Computed values

1. La4SnSbO (space group Cmcm): r2SCAN+rVV10 total magnetic moment per atom 0.3 Bohr magnetons per atom
2. MnAl (space group Pm-3m), spins tetrahedral: GGA-PBEsol total magnetic moment per atom 0.0 Bohr magnetons per atom